Simulation summary

Compound	Symmetry	Method	ρλ along the worst axis [×10⁻¹⁶ Ω m²]
Ba3Sr2Pd3	No. 8	r²SCAN	83.9
YRh2In2	No. 11	r²SCAN	28.7
Ba5Rh2Au2	No. 64	r²SCAN	52.0
TiZn12	No. 139	r²SCAN	29.2